{"formula": "GdSi(010) surface", "sg": "Pnma, orthorhombic", "case": "7.7 Å slab", "xc": "HISS", "net magnetization [μB/atom]": 3.77}
{"formula": "ZnCuAgF6", "sg": "P-31c, trigonal", "xc": "r²SCAN", "Pugh's ductility index (B/G)": 3.63, "speed of longitudinal sound waves [km s⁻¹]": 4.28, "shear wave velocity [km s⁻¹]": 1.92, "Debye-averaged speed of sound [km s⁻¹]": 2.17, "characteristic Debye temperature Θ [K]": 275, "glass limit of κ_lat [W m-1 K-1]": 0.82}
{"formula": "PaHo2K2S6", "sg": "C2/m, monoclinic", "xc": "r2SCAN+rVV10", "remark": "4f levels left out", "E above hull [meV/atom]": 25, "crystal density [g/cm³]": 4.51, "net magnetic moment excluding 4f moments [μB per formula unit]": 1, "SOC-corrected formation energy [eV/atom]": -2.093}
{"formula": "TiTcFeSb", "sg": "F-43m", "xc": "r2SCAN shifted to the HSE06 gap", "direct-transition absorption coefficient α(589 nm) [per μm]": 7.3, "η_max of an ideal 0.5 μm thick solar cell (direct transitions only) [%]": 18.7}
{"formula": "Sc6Ag5Sn", "sg": "Immm", "xc": "r²SCAN", "second-order elastic constant C11 [GPa]": 144, "second-order elastic constant C12 [GPa]": 75.7, "second-order elastic constant C13 [GPa]": 42.6, "second-order elastic constant C22 [GPa]": 114, "second-order elastic constant C23 [GPa]": 71.4, "second-order elastic constant C33 [GPa]": 140}
{"formula": "hexagonal TaB2(10-12)/cubic CaO(100)", "xc": "r2SCAN+rVV10", "shortest interfacial contact distance [angstrom]": 2.11, "interface dipole (ID) [eV]": 3.11}
{"formula": "CdGaPS", "sg": "R3m", "case": "Ga vacancy, in the growth that favours it most", "xc": "r2SCAN with HSE06 band edges", "defect formation energy at mid-gap [eV]": 3.12}
{"formula": "GaNi16Sr2", "sg": "R3m, rhombohedral", "xc": "r²SCAN", "magnetisation μ_0M [T]": 0.39, "spin polarisation at the Fermi level [%]": -67}